Computed values

When Ni2Pd6Te (Immm) is calculated with r2SCAN, the maximum local moment m_max is 1.04 μB, the saturation magnetization is 0.22 T, the unsigned degree of spin polarisation at E_F is 47 % and the energy gain of the FM state over the most stable alternative spin configuration is 7.1 meV per magnetic atom.

We ran r2SCAN on Ca3GaN3 (P6_3/m) (at a temperature of 600 K) and found that its frequency ω at which the normalized cumulative κ_L reaches 50% is 66 cm-1 and its frequency ω at which the normalized cumulative κ_L reaches 90% is 188 cm-1.

We ran HISS on a (0 0 1) slab of Al5Se8 (F-43m) (slab thickness = 5.2 Å) and found that its calculated band gap is 0.00 eV.

We ran r2SCAN on SrCu4P2 (P4_2/mnm) and found that its mean Bader effective charge Q_B of Sr is 1.35 e, its mean Bader effective charge Q_B of Cu is 0.17 e and its mean Bader effective charge Q_B of P is -1.01 e.

When LiSnBr3 (Cmc21) is calculated with HSE06, the calculated energy band gap of an isolated layer is 4.05 eV.

We ran r2SCAN+rVV10 with HSE06 band edges on a vacancy on the P sublattice (V(P)) in ordered Ca3SbAs0.5P0.5 (P2_1/c) (remark: further charges may be stable) and found that its (2+/3+) charge transition level above the VBM is 0.00 eV, its (2+/3+) charge transition level below the CBM is 1.69 eV, its (+/2+) charge transition level above the VBM is 0.77 eV and its (+/2+) charge transition level below the CBM is 0.92 eV.

We ran r2SCAN on Ba2(OH)2ICl (P3m1) and found that its electron band mass is 0.47 m_e.

When a substitutional Li impurity at the Mg site (Li(Mg)) in ordered Mg0.25Zn0.75Se (I-42m) is calculated with r2SCAN with HSE06 band edges (remark: further charges may be stable), the luminescence band width at room temperature for capture of an electron by the defect with charge 0 is 0.41 eV.

When Y6SnTe3S2 (C2/m) is calculated with r2SCAN+rVV10, the rigidity modulus is 42.3 GPa, the elastic modulus is 106 GPa, the ν is 0.26, the density ρ is 5.76 g/cm^3, the hydrostatic bulk modulus is 72.3 GPa and the universal anisotropy factor A_U is 1.4.

When ordered InAs0.25P0.75 (P-43m) is calculated with r2SCAN+rVV10, the In 5s orbital occupancy per atom is 1.0, the centre of gravity of the occupied In 5s states with respect to the top of the valence band is -6.00 eV, the In 5p orbital occupancy per atom is 1.7, the As 4s orbital occupancy per atom is 1.5, the centre of gravity of the occupied As 4s states with respect to the top of the valence band is -10.52 eV and the As 4p orbital occupancy per atom is 3.8.

We ran PBEsol on BaLa5In2 (P4/mmm) and found that its magnetization M is 0.00 Bohr magnetons per atom.

We ran r2SCAN + spin-orbit coupling on δ-gallium(II) selenide and found that its σ_a/τ (undoped, 900 K) is 0.00083 ×10¹⁸ per Ω m s.

We ran r2SCAN on Ca2Pt6Si3 (P-62m) and found that its absorptive part of the interband relative permittivity at 0.5 eV is 56, its absorptive part of the interband relative permittivity at 0.75 eV is 42, its absorptive part of the interband relative permittivity at 1 eV is 35, its absorptive part of the interband relative permittivity at 1.25 eV is 21, its absorptive part of the interband relative permittivity at 1.5 eV is 20 and its absorptive part of the interband relative permittivity at 2 eV is 18.

We ran HSE06 on ordered Mg0.5Zn0.5ZrRh (Imma) and found that its mean atomic volume is 17.1 A^3/atom.

When cubic argentous oxide is calculated with r2SCAN, the Ag–O nearest-neighbor distance is 2.06 angstrom.

When Li2B6O9F2 (Cc) is calculated with r2SCAN, the elastic tensor component C11 is 68.4 GPa, the elastic tensor component C12 is 55.2 GPa, the elastic tensor component C13 is 26.0 GPa, the elastic tensor component C22 is 78.9 GPa, the elastic tensor component C23 is 20.3 GPa and the elastic tensor component C33 is 80.8 GPa.

When CsInO2 (R3m) is calculated with PBEsol, the E_form is -1.51 eV atom⁻¹.

We ran r2SCAN on Ti9InGa2 (P4/mmm) and found that its E_form is -0.28 eV atom⁻¹.

We ran r2SCAN+rVV10 on Gd3BiO3(20-1) on top of ThCu2P2(0001) and found that its work of separation per unit area is 1.25 J/m2, its shortest interfacial contact distance is 2.60 angstrom and its interface dipole is -0.10 eV.

We ran r2SCAN on CoMn2N2 (I4/mmm) (remark: metallic, and in good metals electrons carry most of the heat) and found that its B/G ratio is 1.42, its speed of sound (longitudinal) is 6.55 km/s, its shear sound velocity is 3.95 km/s, its mean sound velocity v_m is 4.36 km/s, its Debye temperature (Θ_D) is 603 K and its glass limit of κ_lat is 1.7 W m⁻¹ K⁻¹.

We ran HSE06 on PaPuBr6 (C2/m) and found that its calculated min. direct gap is 0.73 eV.

We ran r2SCAN on SrRu2GeN (Cmcm) and found that its average interband ε₂ between 800 and 2500 nm is 28.

When Na2NbSe3 (P-1) is calculated with r2SCAN, the hole mass m_h at 7 degrees from [01−1] is 1.8 m_e, the hole mass m_h at 13 degrees from [111] is 4.5 m_e and the hole mass m_h at 23 degrees from [1−1−1] is 5.7 m_e.

When TeSe2 (C2/m) is calculated with r2SCAN+rVV10, the rigidity modulus is 9.0 GPa, the elastic modulus is 23.8 GPa, the ν is 0.32, the density ρ is 4.92 g/cm^3, the hydrostatic bulk modulus is 19.3 GPa and the universal anisotropy factor A_U is 6.7.